According to DFT (r2SCAN), CaCu (Pnma) has a hull distance of 0.0 meV/atom, a cohesive energy of the solid of 3.10 eV/atom, a Fermi-level density of states of 0.49 per eV per atom, a band-structure Sommerfeld coefficient γ_band of 2.30 mJ/(mol K²) and a calculated density of 3.65 g cm⁻³. Measurements on it find a density of 3.52 g/cm³ (α, X-ray diffraction).